With rVV10, we obtain for SnSr2Se5 [P21212] a calculated band gap of 0.70 eV.

Calculations on Ni2HfSi2 [P4/nmm] with r²SCAN yield a volume of 13.3 Å³/atom.

With r²SCAN, we obtain for the random-alloy phase of CaCu0.5Au1.5Si2 [I4/mmm] a volume of 18.2 Å³/atom.

With r²SCAN+U, we obtain for FeLi2SiO4 [P21/c] an energy above hull of 0.0 meV/atom and a density of 3.22 g/cm³.

Calculations on VP2 [C2/m] with HSE yield an energy of formation of -0.74 eV/atom.

Calculations on SnZrHfN [P-6m2] with r²SCAN yield a mean interband ε2 from 800 to 2500 nm of 33.

Calculations on a Ba-for-K substitution (BaK) in KBH4 [P42/nmc] with HSE yield a transition level above valence band (+1/0) of 6.31 eV and a transition level below conduction band (+1/0) of 1.09 eV.

With HSE, we obtain for substitutional Al next to substitutional N (AlC–NC) in C [Fd-3m] a net spin moment (charge +1) of 1 μB, a net spin moment (charge 0) of 0 μB, a net spin moment (charge -1) of 1 μB and a net spin moment (charge -2) of 0 μB.

Calculations on negative charge carriers (e⁻) in As4Se3 [R-3m] with r²SCAN with spin–orbit coupling (remark: The undoped crystal's own electrons and holes change the coefficient by 10 μV/K or more up to 10¹⁹ per cm³ at 300 K, up to 10²⁰ at 600 K and up to 10²⁰ at 900 K, and the second set's often at heavier doping and lower temperature too. Those values hang on the gap, and on giving electrons and holes the same relaxation time. r2SCAN usually makes a gap too narrow. HSE06 gives these bands a gap of 0.14 eV) yield a Seebeck coefficient at 900 K (doping 1e+18 per cm³) of -49 μV/K, a Seebeck coefficient at 900 K (doping 1e+19 per cm³) of -60 μV/K, a Seebeck coefficient at 900 K (doping 1e+20 per cm³) of -142 μV/K and a Seebeck coefficient at 900 K (doping 1e+21 per cm³) of -107 μV/K.

With r²SCAN+U shifted to the HSE06 gap, we obtain for VTaNaO5 [C2/c] a calculated onset above band gap of 0.14 eV, an onset of direct absorption at 10 per μm of 2.52 eV, a direct absorption at 589 nm of 0.00 per μm and an efficiency of an ideal solar cell 0.5 μm thick by direct absorption of 12.0 %.

With r²SCAN, we obtain for Ni8RhTe8 [Fm-3m] an interband ε2 (3 eV) of 8.2 and an interband ε2 (5 eV) of 7.1.

With r²SCAN, we obtain for PaSr2O4 [Pbam] a net moment of 0.00 μB/atom.

Calculations on SnSiC [I-4m2] with PET-OMat-S (machine-learned potential) yield a volume of 17.0 Å³/atom.

Calculations on negative charge carriers (e⁻) in SnZnLa2S5 [Cmc21] with r²SCAN with spin–orbit coupling (remark: The undoped crystal's own electrons and holes change the coefficient by 10 μV/K or more up to 10¹⁹ per cm³ at 900 K, and the second set's often at heavier doping and lower temperature too. Those values hang on the gap, and on giving electrons and holes the same relaxation time. r2SCAN usually makes a gap too narrow. HSE06 gives these bands a gap of 1.09 eV) yield a highest power factor over relaxation time (300 K) of 5.0 ×10¹⁰ W/(m K² s), a highest power factor over relaxation time (600 K) of 12 ×10¹⁰ W/(m K² s) and a highest power factor over relaxation time (900 K) of 17 ×10¹⁰ W/(m K² s).

With r²SCAN, we obtain for In2Sc6ON [Fm-3m] a mean Bader charge (Sc) of 1.41 e, a mean Bader charge (In) of -2.37 e, a mean Bader charge (O) of -1.60 e and a mean Bader charge (N) of -2.12 e.

With r²SCAN+rVV10, we obtain for Tc2SeS3 [P-1] a mean electron mass of 1.50 m_e.

Calculations on AgLi2PS4 [Pmn21] with r²SCAN yield a mean Bader charge (Li) of 0.89 e, a mean Bader charge (Ag) of 0.45 e, a mean Bader charge (P) of 1.58 e and a mean Bader charge (S) of -0.95 e.

With vdW-DF-C09, we obtain for In3Co3Pd4Ni2 [P3m1] a net moment of 0.43 μB/atom.

With SCAN, we obtain for InAlCr8 [P-1] (remark: not the ground state; doubtful) a density of states within about 0.4 eV of the Fermi level of 0.650 states/eV per atom.

With r²SCAN, we obtain for Sc8Te [P-62m] a resistivity times mean free path along worst axis of 62.4 ×10⁻¹⁶ Ω m².

With r²SCAN+rVV10, we obtain for the ruthenium aluminide (110)–N-terminated molybdenum mononitride (11−20) interface (remark: this method failed its lab check) a work of separation of 2.67 J/m², a work of adhesion (at most twice the metal's surface energy) of 2.67 J/m² and a contact angle of 91 degrees.

With r²SCAN, we obtain for Sn2Be2P3As [C2] ((001) in-plane biaxial strain of -1.2%) (remark: doubtful) a mean electronic relative permittivity of 10.21 and a long-wavelength refractive index (mean over directions) of 3.195.

With HSE12, we obtain for Pt2Ta2HfS10 [P-1] a density of states within about 0.4 eV of the Fermi level of 0.217 states/eV per atom.

With r²SCAN with spin–orbit coupling, we obtain for mobile holes (h⁺) in GaScBa2O5 [Imma] a Seebeck coefficient at 300 K (doping 1e+18 per cm³) of 596 μV/K, a Seebeck coefficient at 300 K (doping 1e+19 per cm³) of 398 μV/K, a Seebeck coefficient at 300 K (doping 1e+20 per cm³) of 208 μV/K and a Seebeck coefficient at 300 K (doping 1e+21 per cm³) of 78 μV/K.

Calculations on a Pt-for-Ga substitution (PtGa) in GaAs with r²SCAN with HSE06 band edges (remark: further charges may be stable) yield a zero phonon line (hole capture at charge -1) of 0.73 eV, a relaxation energy (hole capture at charge -1) of 0.15 eV, a mean phonon energy (hole capture at charge -1) of 20 meV, a lower bound on the Huang Rhys factor (hole capture at charge -1) of 7.5, a classical barrier to nonradiative capture (hole capture at charge -1) of 0.56 eV and an emission peak if radiative (hole capture at charge -1) of 0.58 eV.

With PET-OMat-S (machine-learned potential), we obtain for ZnGaInO4 [Imma] a mean lattice thermal conductivity at 300 K of 10.43 W/(m K) and a mean lattice thermal conductivity at 300 K with a single isotope of each element of 10.52 W/(m K).

With r²SCAN+rVV10, we obtain for Bi2Pd4Sr3 [C2/m] a field gradient Vzz (Bi) of -28.7 ×10²¹ V/m², a field gradient's asymmetry (Bi) of 0.10, a quadrupole coupling size (Bi) of 292 MHz and a highest NQR line (Bi) of 48.7 MHz.

Calculations on Sn2IrLa [Cmcm] with r²SCAN yield a resistivity times mean free path along worst axis of 56.8 ×10⁻¹⁶ Ω m².

Calculations on Cr2MnO8 [P-3] with r²SCAN+U+rVV10 yield a nearest neighbours (Cr–O) of 1.56 Å and a nearest neighbours (Mn–O) of 1.87 Å.

With r²SCAN, we obtain for Pd2NiCo [P-1] a net moment of 0.87 μB/atom.

Calculations on InZnLiSe3 [Cm] with MACE-MPA-0+D3(BJ) (machine-learned potential) yield an energy of formation of -0.81 eV/atom.

With optB88-vdW, we obtain for Co3CrS4 [P-43m] ((001) in-plane biaxial strain of -1%) a volume of 16.6 Å³/atom.